DFT results

compound  space group  functional  phonon mean-free-path at a normalised accumulated thermal conductivity of 0.5 at 300 K (Peierls–Boltzmann equation, HSE06) [nm]  relative weight of the four-phonon channel in the scattering of phonons that carry heat, from HSE06-based Boltzmann transport at 300 K [%]
nickel tungstate  No. 13  HSE  30.1  3.9